hybrid DFT (HSE06) run on I₂Li₄MgSiTe₄ (space group #21) finished: calculated least direct gap = 2.25 eV, calculated band gap with spin-orbit coupling = 2.16 eV